Computed values

compound & symmetry & functional & maximum local spin moment [μB] \\
\hline
MnB2TiO6 & R-3 & r2SCAN & 4.407 \\